| Compound | Symmetry | Functional | Remark | Result |
|---|---|---|---|---|
| titanium-zirconium-nickel glass (47 at.% Ti, 27 at.% Zr and 26 at.% Ni) | - | r²SCAN | a learned potential made the glass | density of states at the Fermi level 1.1 per eV per atom; band-structure Sommerfeld coefficient γ_band 3.0 ×10⁻⁴ k_B/K per atom |
| molybdenum-titanium-aluminum glass (61 at.% Mo, 26 at.% Ti and 13 at.% Al) | - | r²SCAN | a learned potential made the glass; some cells are partly ordered | density of states at the Fermi level 0.83 per eV per atom; band-structure Sommerfeld coefficient γ_band 2.4 ×10⁻⁴ k_B/K per atom |
| amorphous Mg70Cu24Ag6 | - | r²SCAN | a learned potential made the glass | density of states at the Fermi level 0.27 per eV per atom; band-structure Sommerfeld coefficient γ_band 0.77 ×10⁻⁴ k_B/K per atom |
| tungsten-yttrium-zirconium-aluminum glass (51 at.% W, 20 at.% Y, 17 at.% Zr and 12 at.% Al) | - | r²SCAN | a learned potential made the glass | density of states at the Fermi level 0.79 per eV per atom; band-structure Sommerfeld coefficient γ_band 2.3 ×10⁻⁴ k_B/K per atom |
| tungsten-boron glass (62 at.% W and 38 at.% B) | - | r²SCAN | a learned potential made the glass | density of states at the Fermi level 0.40 per eV per atom; band-structure Sommerfeld coefficient γ_band 1.14 ×10⁻⁴ k_B/K per atom |
| nickel-tungsten-boron glass (63 at.% Ni, 20 at.% W and 17 at.% B) | - | r²SCAN | a learned potential made the glass | density of states at the Fermi level 0.74 per eV per atom; band-structure Sommerfeld coefficient γ_band 2.0 ×10⁻⁴ k_B/K per atom |
| tungsten-aluminum-zirconium-boron glass (68 at.% W, 14 at.% Al, 6 at.% Zr and 12 at.% B) | - | r²SCAN | a learned potential made the glass | density of states at the Fermi level 0.53 per eV per atom; band-structure Sommerfeld coefficient γ_band 1.4 ×10⁻⁴ k_B/K per atom |
| amorphous titanium-magnesium-copper-nitrogen (28 at.% Ti, 23 at.% Mg, 21 at.% Cu and 28 at.% N) | - | r²SCAN | a learned potential made the glass; the alloy has partly unmixed; some cells are partly ordered | density of states at the Fermi level 0.39 per eV per atom; band-structure Sommerfeld coefficient γ_band 1.09 ×10⁻⁴ k_B/K per atom |
| SmCdTl intermetallic | P6_3/mmc | r²SCAN | 4f levels left out | density of states at the Fermi level 0.53 per eV per atom; unrenormalized Sommerfeld coefficient γ0 3.75 mJ/(mol K²); ρ_calc 9.93 g/cm3; net magnetic moment excluding 4f moments 0.00 μB per formula unit; N(EF) with SOC 0.52 per eV per atom |
| titanium-tantalum-zirconium-phosphorus glass (46 at.% Ti, 15 at.% Ta, 15 at.% Zr and 24 at.% P) | - | r²SCAN | a learned potential made the glass | density of states at the Fermi level 0.82 per eV per atom; band-structure Sommerfeld coefficient γ_band 2.3 ×10⁻⁴ k_B/K per atom |
| amorphous Zr50N31Al19 | - | r²SCAN | a learned potential made the glass | density of states at the Fermi level 0.42 per eV per atom; band-structure Sommerfeld coefficient γ_band 1.19 ×10⁻⁴ k_B/K per atom |
| Sm2Cr2C3 (samarium chromium carbide) | C2/m | r²SCAN | - | density of states at the Fermi level 0.49 per eV per atom; unrenormalized Sommerfeld coefficient γ0 7.98 mJ/(mol K²); ρ_calc 7.40 g/cm3; net magnetic moment excluding 4f moments 0.00 μB per formula unit |
| amorphous Zr51Si29N20 | - | r²SCAN | a learned potential made the glass | density of states at the Fermi level 0.42 per eV per atom; band-structure Sommerfeld coefficient γ_band 1.2 ×10⁻⁴ k_B/K per atom |
| tungsten-tantalum-boron glass (58 at.% W, 5 at.% Ta and 37 at.% B) | - | r²SCAN | a learned potential made the glass | density of states at the Fermi level 0.41 per eV per atom; band-structure Sommerfeld coefficient γ_band 1.17 ×10⁻⁴ k_B/K per atom |
| NdSm2Tb5 | Pbam | r²SCAN | - | density of states at the Fermi level 1.27 per eV per atom; unrenormalized Sommerfeld coefficient γ0 23.92 mJ/(mol K²); ρ_calc 7.84 g/cm3 |
| copper-yttrium glass (62 at.% Cu and 38 at.% Y) | - | r²SCAN | a learned potential made the glass | density of states at the Fermi level 0.68 per eV per atom; band-structure Sommerfeld coefficient γ_band 1.9 ×10⁻⁴ k_B/K per atom |